* Pb<sub>3</sub>CdSSe<sub>3</sub> (Imm2), +0.5% equibiaxial strain in (001): r²SCAN+rVV10 largest Pb–ligand distance in the first coordination shell 3.051 Å, strain along the (001) plane normal -0.256 %